r2SCAN meta-GGA predicts that the Sc-Ni-Sn compound Sc₂Ni₂Sn (space group P4/mbm, tetragonal) has a D_calc of 6.44 g/cm³, an energy above the lowest-energy combination of other phases of 12 meV per atom, a cohesion energy of 4.72 eV/atom and a density of states at the Fermi level of 0.70 per eV per atom.